With DFT (r2SCAN), we obtain for orthorhombic Ni5Ge3 (space group Cmmm) an ε″ (interband, 0.5 eV) of 44, an ε″ (interband, 0.75 eV) of 21, an ε″ (interband, 1 eV) of 24, an ε″ (interband, 1.25 eV) of 24, an ε″ (interband, 1.5 eV) of 21 and an ε″ (interband, 2 eV) of 16. Calculations on monoclinic Nb2V5Mo5 (space group C2/m) with DFT (r2SCAN) yield a N(EF) of 0.79 per eV per atom. Calculations on IrPtCu2 (space group R-3m) with DFT (r2SCAN) yield a ⟨μ_spin(Ir)⟩ including induced moments of 0.45 μ_B. Calculations on monoclinic FrPu2Cl6 (space group C2/m) with r²SCAN+rVV10 yield a local magnetic moment on Pu of 5.09 μ_B. Calculations on the orthorhombic La3TaO7(110)/tetragonal Ag2BaGeS4(100) interface with r²SCAN+rVV10 with HSE06 band edges yield a ΔEv (La3TaO7 relative to Ag2BaGeS4) of -1.84 eV and a ΔEc (La3TaO7 relative to Ag2BaGeS4) of 1.46 eV. Calculations on monoclinic Mg8Pt2Ge (space group C2/m) with DFT (r2SCAN) yield an absorption cross section per particle volume (C_abs/V) for a small sphere immersed in water, 400 to 700 nm of 16 μm²/μm³ and an absorption cross section per particle volume (C_abs/V) for a small sphere immersed in water, 700 to 1350 nm of 4.5 μm²/μm³. Calculations on Hf0.54Si0.46O0.8N0.8 glass with r²SCAN+rVV10 (remark: a learned potential made the glass) yield a specific heat capacity in the harmonic approximation at 100 K of 0.125 J g⁻¹ K⁻¹, a specific heat capacity in the harmonic approximation at 150 K of 0.189 J g⁻¹ K⁻¹, a specific heat capacity in the harmonic approximation at 200 K of 0.243 J g⁻¹ K⁻¹, a specific heat capacity in the harmonic approximation at 250 K of 0.288 J g⁻¹ K⁻¹, a specific heat capacity in the harmonic approximation at room temperature of 0.324 J g⁻¹ K⁻¹ and a specific heat capacity in the harmonic approximation at 400 K of 0.375 J g⁻¹ K⁻¹. Calculations on Cr2Co3Ir3 (space group Fmmm) (+0.75% uniaxial strain along [100]) with DFT (r2SCAN) (remark: doubtful) yield an electronic density of states near the Fermi level (within about 0.2 eV) of 0.747 states/eV per atom, a spin polarisation in the vicinity of the Fermi level of -47.67 % and a maximum local spin moment of 2.711 μ_B. With HSE06+D3, we obtain for K2ZrO3 (space group Cmc21) a decomposition energy (negative if stable) of 36 meV atom⁻¹. With DFT (r2SCAN), we obtain for orthorhombic Ti3Ta2B6 (space group Cmmm) a formation energy from the elements of -0.96 eV per atom. Calculations on ScAg5Si (space group P4/mmm) (on the lattice of ScPt5Si) with DFT-PBEsol yield a ρph(300 K) in the ab plane of 10.89 micro-ohm cm, a 300 K lattice-scattering resistivity along c of 14.52 micro-ohm cm, an electron-phonon mass enhancement parameter λ of 0.342 and a mean free path le of conduction electrons at room temperature of 8.004 nm. Calculations on monoclinic La3Au2Ga2 (space group C2/m) with hybrid DFT (HSE06) yield a mean atomic volume of 27.0 Å3/atom. With r²SCAN+U, we obtain for CuRh2O4 (space group Fd-3m) a partial DOS of Cu 3d states at EF per eV and Cu atom of 1.13, a partial DOS of Rh 4d states at EF per eV and Rh atom of 1.10 and a partial DOS of O 2p states at EF per eV and O atom of 0.38. With DD-r²SCANH, we obtain for a vanadium atom occupying a Zr lattice site (next to 6 S) in trigonal Zr3S4Se2 (space group P-3m1) (dopant: V, 16.7%) a computed energy of the lowest unoccupied state relative to the highest occupied state of 0.000 eV, a total magnetization of the cell of 1 μ_B and a maximum local spin moment of 1.614 μ_B. With DFT (r2SCAN), we obtain for the (10-11) surface of Sc2InSe (space group P63/mmc) (ending in half a plane of Se over In) a perpendicular relaxation of the outermost selenium atoms away from the slab's central plane of 0.06 angstrom. Calculations on Cs2KAg3O6 (space group C2/m) with MACE-MPA-0 (machine-learned potential) yield a formation energy from the elements of -0.71 eV per atom. With r²SCAN+rVV10, we obtain for monoclinic Rb2Pb2Te2Se (space group C2/m) a hole effective mass at 19° from the normal to the bc plane of 0.25 m_0, an effective mass of holes in the b direction of 0.80 m_0 and a hole effective mass at 19° from the c axis of 2.1 m_0. With DFT (r2SCAN), we obtain for the (111) surface of spinel CoCr2O4 (space group Fd-3m) a surface formation energy of 1.91 J/m2. Calculations on tetragonal Fr2CrI4 (space group I4/mmm) with r²SCAN+U+rVV10 yield a per-atom electron population of the occupied Cr(3d) states of 4.7, an occupied Cr 3d band centre relative to EF of -2.42 eV, a per-atom electron population of the occupied I(5p) states of 5.6 and an occupied I 5p band centre relative to EF of -2.72 eV. Calculations on triclinic C9H12N6OS (space group P-1) with r²SCAN+rVV10 yield a density of states effective mass for electrons of 3.0 m_0, an effective density of states in the conduction band at room temperature of 1.3e+20 per cm³, an E_CB2 − E_CB1 of 0.20 eV, an effective mass of holes of 5.6 m_0, a hole density-of-states effective mass of 6.1 m_0 and a 300 K effective density of valence-band states NV of 3.8e+20 per cm³. Calculations on monoclinic Ba3SrMg4F16 (space group Cm) (T/K = 300) with DFT (r2SCAN) yield a cutoff frequency for 50% of the phonon heat transport in 100 nm grains of 51 cm⁻¹ and a cutoff frequency for 90% of the phonon heat transport in 100 nm grains of 323 cm⁻¹. Calculations on a Ge atom occupying an In lattice site (GeIn) in ZB InP (in the growth regime where the defect forms most readily) with r²SCAN+rVV10 with HSE06 band edges yield a defect formation energy with EF halfway between the VBM and CBM of 0.16 eV. With DFT (r2SCAN), we obtain for monoclinic SrIrO3 (space group C2/c) a saturation magnetisation μ_0M_s of 0.19 T and a spin polarization at the Fermi level of -90 %. Calculations on rhombohedral Rb2NaVF6 (space group R-3m) with r²SCAN+U yield an elastic constant C11 of 84.8 GPa, an elastic constant C12 of 29.1 GPa, an elastic constant C13 of 29.9 GPa, an elastic constant C33 of 84.4 GPa, an elastic constant C44 of 26.7 GPa and an elastic constant C14 of -1.1 GPa. With DFT (r2SCAN), we obtain for ScGe2TaO8 (space group I-4) a mean atomic volume of 10.0 Å3/atom. Calculations on tetragonal BeSe (space group P4_2/mnm) (uniaxially strained by +2% along [001]) with DFT (r2SCAN) yield a lattice constant a of 6.241 angstrom, a c-axis lattice parameter of 3.743 angstrom, a density ρ of 4.009 g cm⁻³, a mean NN distance of 2.234 angstrom, a shortest bond length from Se to its first coordination sphere of 2.234 angstrom and a first-shell Se bond distance (max.) of 2.262 angstrom. Experiment gives unstrained BeSe (sphalerite, F-43m) a density of 4.315 g/cm³. Calculations on rhombohedral Na2TlPuCl6 (space group R3) with r²SCAN+rVV10 shifted to the HSE06 gap yield a direct absorption onset at α = 1 μm⁻¹ of 5.43 eV, a computed excess of the optical onset over the energy gap of 1.76 eV, a direct absorption onset at α = 10 μm⁻¹ of 6.23 eV, an α_dir(589 nm) of 0.00 per μm and a maximum theoretical PV efficiency for a 0.5-micrometer-thick absorber (direct absorption only) of 0.1 %. With hybrid DFT (HSE06), we obtain for the monoclinic Gd3Y13O24 (001) surface (space group C2) (top layer YO2, then Y2O, from the bulk band edges) a surface ionization potential (IP) of 5.91 eV. Calculations on tetragonal Sr5TeSe4 (space group I4/m) (T/K = 600) with r²SCAN+rVV10 yield a lattice thermal conductivity κL of 3.5 W m-1 K-1, a lattice thermal conductivity without isotope scattering of 3.6 W m-1 K-1, a lattice thermal conductivity at a crystallite size of 100 nm of 2.7 W m-1 K-1, a lattice thermal diffusivity of 2.7 mm²/s, an isochoric volumetric heat capacity of 1.30 MJ/(m³ K) and a heat-capacity-weighted anharmonic phonon linewidth as a percentage of frequency of 2.3. With BSE on r²SCAN, we obtain for rhombohedral LuBiO3 (space group R3c) a linear dichroism at the O 1s absorption edge of 0.54 Mb and a BSE core-exciton binding energy of the first O K-edge peak of 0.3 eV. Calculations on the monoclinic Ca3HfZr2N6 (100) surface (space group C2/m) (top layer N, then CaZr, N, N and CaHf, from the bulk band edges) with hybrid DFT (HSE06) yield a surface ionization potential (IP) of 3.82 eV. With DFT (r2SCAN), we obtain for tetragonal YPd2GeSi (space group P4/nmm) a Re εr at 633 nm wavelength of -9.1 and an imaginary part of the relative permittivity at 633 nm of 12.